Within r²SCAN+U+rVV10, CsNiI3 (space group P63/mmc) is found to have a distance to the next valence band of its spin of 0.04 eV.
A (100) film of Ag3 Au1 Ba3 (film thickness ~11 Å, plane indexed on the ordered lattice, Cu replacing the outermost Ag atoms) was studied in PBEsol, where its mean distance to the nearest neighbour equals 2.963 Å, its height between the outermost atoms equals 9.593 Å and its distance from a replaced site to the nearest atom of the rest of the film equals 2.559 Å.
Within r²SCAN, tetragonal Fe4 Ni15 Rh1 (space group P4/mmm, tetragonal) is found to have a states at the Fermi level per eV per atom of its element (Fe 3d) of 0.34, a states at the Fermi level per eV per atom of its element (Ni 3d) of 0.73 and a states at the Fermi level per eV per atom of its element (Rh 4d) of 1.38.
Within r²SCAN, orthorhombic Ba8 Pd1 Pt2 Rh1 (space group Cmmm, orthorhombic) is found to have a colour CIELAB (L*) of 69, a colour CIELAB (a*) of 6, a colour CIELAB (b*) of 9 and a colour CIELAB (C*) of 11.
Within r²SCAN, orthorhombic Ca2 Mg2 S3 Se1 (space group Amm2, orthorhombic) is found to have a mean electron mass of 0.58 electron masses.
glassy Ge0.05Sb0.33Te0.62 was studied in r²SCAN+rVV10 (remark: a learned potential made the glass; its conductivities tend to be high), where its Cahill-Pohl minimum thermal conductivity at 300 K equals 0.24 W/(m K), its Cahill-Pohl minimum thermal conductivity at high temperature equals 0.24 W/(m K), its longitudinal speed of sound equals 2.23 km/s and its transverse speed of sound equals 1.20 km/s.
Within vdW-DF2, the (010) face of monoclinic Cu1 O3 V1 (space group Cm, monoclinic) (11.0 Å slab) is found to have a surface ionization energy of 5.29 eV.
tetragonal Ni1 Pd2 Ta1 (space group I4/mmm, tetragonal) was studied in r²SCAN, where its quadrupole coupling size (Ni) equals 28.2 MHz, its highest NQR line (Ni) equals 14.1 MHz, its field gradient Vzz (Pd) equals 1.88 ×10²¹ V/m², its field gradient's asymmetry (Pd) equals 0.00, its quadrupole coupling size (Pd) equals 30.0 MHz and its highest NQR line (Pd) equals 9.01 MHz.
V3Zn3Al (space group P63/m) was studied in r²SCAN, where its states at the Fermi level equals 0.59 per eV per atom.
Within vdW-DF-C09, Ni6SiAs (space group P4/mmm) (remark: doubtful: the average over energy may be far from the value at the Fermi level itself, and can even change the other way) is found to have a density of states within about 0.2 eV of the Fermi level of 0.614 states/eV per atom.
trigonal Nb4 Ta1 V1 (space group P-3m1, trigonal) was studied in r²SCAN, where its interband ε2 (0.5 eV) equals 189, its interband ε2 (0.75 eV) equals 83, its interband ε2 (1 eV) equals 51, its interband ε2 (1.25 eV) equals 32, its interband ε2 (1.5 eV) equals 23 and its interband ε2 (2 eV) equals 18.
Within r²SCAN, tetragonal Au1 Ca2 Co1 N1 (space group P4/mmm, tetragonal) is found to have a unscreened plasma energy of free electrons of 3.77 eV, a least unscreened plasma energy over polarisations of 3.52 eV, a lowest plasmon of 6.68 eV, a plasmonic quality −ε1/ε2 at 633 nm of 0.01, a sunlight absorbed by an opaque piece of 50 % and a daylight through a 10 nm film of 39 %.
Within r²SCAN, tetragonal In1 Ir2 Si1 Sr2 (space group P4mm, tetragonal) is found to have a permittivity at 633 nm (ε1) of 1.7 and a permittivity at 633 nm (ε2) of 14.
cinnabar HgTe ((11-20) in-plane biaxial strain of +2%) was studied in optB88-vdW, where its energy relative to the unstrained cell equals 3.588 meV/atom and its mean in-plane stress, positive in tension equals 0.862 GPa.
A random alloy of Pt0.25Rh0.75 (space group Fm-3m) was studied in r²SCAN, where its mixing energy equals -16.4 meV/atom, its interaction parameter equals -0.088 eV per shared site, its density equals 14.83 g/cm³ and its volume above Vegard's law equals 0.0 %.
Within r²SCAN+rVV10, Fm-3m Fe3Al(111) on R-3c Al2O3(0001) (remark: this method failed a lab check: work of separation) is found to have a work of separation of 1.77 J/m².
Within HSEsol, monoclinic Be4 Mg1 Te5 (space group P21, monoclinic) is found to have a computed least direct gap of 3.19 eV and a density of 4.87 g/cm³.
Within r²SCAN, orthorhombic Co1 La3 (space group Cmcm, orthorhombic) is found to have a mean Bader basin volume (La) of 32.7 Å³ and a mean Bader basin volume (Co) of 24.4 Å³.
Within GAM, tetragonal Ag6 Al1 Mg1 (space group P4/mmm, tetragonal) is found to have a lowest optical phonon at the zone centre (negative if imaginary) of 45.97 cm⁻¹.
C4H6N14Ni (space group P-1) was studied in r²SCAN+rVV10, where its energy above hull equals 362 meV/atom, its cohesive energy equals 4.47 eV/atom and its density equals 2.10 g/cm³.
Within r²SCAN, YPd3Al2 (space group P6/mmm) is found to have a states at the Fermi level of 0.47 per eV per atom.
LiTaRhTl (space group F-43m) was studied in vdW-DF-C09, where its hole mass (harmonic mean over directions) equals 0.403 m_e, its shear modulus (Hill average) equals 57.94 GPa, its Young's modulus (Hill average) equals 154.5 GPa, its elastic constant C11 equals 204.4 GPa and its elastic constant C12 equals 129.1 GPa.
Within r²SCAN, hexagonal Co1 Ge1 Mg2 (space group P63/mmc, hexagonal) (remark: metallic, and in good metals electrons carry most of the heat) is found to have a bulk over shear modulus of 1.37, a longitudinal sound speed of 5.97 km/s, a transverse sound speed of 3.63 km/s, a mean sound speed of 4.01 km/s, a Debye temperature of 472 K and a minimum lattice thermal conductivity of 1.2 W/(m K).
A substitutional Ce impurity at the La site in rhombohedral Bi3 La1 Mg3 (space group R-3, rhombohedral) (at the allowed chemical potentials that minimize its formation energy) was studied in r²SCAN+rVV10 with HSE06 band edges (remark: further charges may be stable), where its formation energy with Fermi level at valence band top (charge 0) equals -0.01 eV and its formation energy with Fermi level at valence band top (charge -1) equals 1.38 eV.
Holes in monoclinic Ca2 O8 Ti3 (space group C2/m, monoclinic) was studied in r²SCAN + SOC, where its Seebeck coefficient at 900 K (doping 1e+18 per cm³) equals 839 μV/K, its Seebeck coefficient at 900 K (doping 1e+19 per cm³) equals 640 μV/K, its Seebeck coefficient at 900 K (doping 1e+20 per cm³) equals 442 μV/K and its Seebeck coefficient at 900 K (doping 1e+21 per cm³) equals 245 μV/K.
Within HSE06 + SOC, AuSbO3 (space group C2/m) is found to have a undoped carriers of each sign (300 K) of 2.5e+15 per cm³, a undoped carriers of each sign (600 K) of 5.4e+17 per cm³ and a undoped carriers of each sign (900 K) of 4.2e+18 per cm³.
The (11-20) face of hexagonal Ag1 La2 Si3 (space group P-6m2, hexagonal) (4.2 Å slab) was studied in r²SCAN, where its surface energy equals 1.09 J/m².
cubic Rh2 Sb1 (space group Fm-3m, cubic) was studied in r²SCAN, where its unscreened plasma energy of free electrons equals 5.81 eV, its lowest plasmon equals 18.50 eV, its plasmonic quality −ε1/ε2 at 633 nm equals 0.21, its sunlight absorbed by an opaque piece equals 43 %, its daylight through a 10 nm film equals 33 % and its mean interband ε2 from 800 to 2500 nm equals 17.
orthorhombic Au1 Yb1 (space group Pnma, orthorhombic) was studied in r²SCAN, where its permittivity at 633 nm (ε1) equals -11 and its permittivity at 633 nm (ε2) equals 12.
Within r²SCAN+rVV10, triclinic C13H15NO5 (space group P-1, triclinic) is found to have an electrons per atom (filled shells, N 2p) of 2.7 and a band centre from the valence band top (filled shells, N 2p) of -6.68 eV.
Within r²SCAN + SOC, electrons in Ge2TeS (space group P21/m) (remark: The undoped crystal's own electrons and holes change the coefficient by 10 μV/K or more up to 10¹⁸ per cm³ at 600 K and up to 10¹⁹ at 900 K, and the second set's often at heavier doping and lower temperature too. Those values, of which some even have their sign reversed, hang on the gap, and on giving electrons and holes the same relaxation time. r2SCAN usually makes a gap too narrow. HSE06 gives these bands a gap of 0.83 eV) is found to have a highest power factor over relaxation time (600 K) of 77 ×10¹⁰ W/(m K² s) and a highest power factor over relaxation time (900 K) of 130 ×10¹⁰ W/(m K² s).
Within r²SCAN+U, triclinic F2 Mg1 Mn2 O8 P2 (space group P-1, triclinic) is found to have a bulk modulus of 94 GPa.